Compound  Space group  Method  Magnon bandwidth by linear response [meV]  Curie-Weiss temperature by linear response [K]  Magnon speed by linear response [km/s]
monoclinic LaAc3Fe4O12  Pm, no. 6  r²SCAN linear response  109  -864  39.2
tetragonal Ba2AgRuO5  P4/mmm, no. 123  r²SCAN linear response  79  -430  46.0